DFT results

ZrB2/CdZnTe2(110) metal-semiconductor junction by r²SCAN with HSE06 band edges (remark: this method failed a lab check: a barrier's change between two contacts on one III–V crystal; this method failed a lab check: a barrier's change between two nitrides or other such compounds on Si or Ge) => n-type Schottky barrier 0.42 eV, p-type Schottky barrier 1.06 eV
Sr4As2ClBr [Cmmm], P2/m order with 62% unlike pairs by DFT-HSE06 => E_rel (reference: P2/m ordering, 46% unlike pairs) 67.38 meV per atom